First-principles data

## Cr(SO4)F (C2/c), at T = 300 K
r²SCAN+U results
median free path (heat carriers): 30 nm
median speed (heat carriers): 3.6 km/s
median lifetime (heat carriers): 6.4 ps

## CaMnRhP2 (I-4m2), +1% uniaxial deformation along [100]
r2SCAN results
lowest optical phonon at the zone centre (negative if imaginary): 170.2 cm⁻¹

## MoRuCo (P63/mmc)
PBEsol results
remark: doubtful: two programs disagree under PBEsol
refractive index at 589 nm: 5.167
extinction coefficient at 589 nm: 5.164
extinction coefficient at 193 nm: 2.731

## Mg3Pd2Ga (Fd-3m)
r2SCAN results
plasma frequency: 4.73 eV
rms Fermi velocity: 6.95 ×10⁵ m/s
resistivity times mean free path: 16.4 ×10⁻¹⁶ Ω m²

## L12 Pt3Pd, same cell size and shape as Pt3Ag
HSE06 results
lowest optical phonon at the zone centre (negative if imaginary): 118.1 cm⁻¹

## SrBi2Nb2O9 (Cmc21), at 300 K
r2SCAN results
lattice thermal conductivity within one 100 nm grain (a): 0.93 W/(m K)
lattice thermal conductivity within one 100 nm grain (b): 1.5 W/(m K)
lattice thermal conductivity within one 100 nm grain (c): 1.6 W/(m K)

## cubic Ge(110) covered by cubic Ta(110)
r²SCAN+rVV10 with HSE06 band edges results
remark: this method failed a lab check: a barrier's change between two metals on one substrate
electron barrier: 0.558 eV
hole barrier: 0.113 eV
experiment: Ta on Ge: Schottky barrier for electrons = 0.552 eV (n-type, sputtered, no nitrogen)

## wurtzite GaN (P63mc), As on N's site next to Cd on Ga's site
HSE06 results
remark: As_N–Cd_Ga can rearrange into a lower defect; shallow levels aren't counted
lowest stable charge: -1 e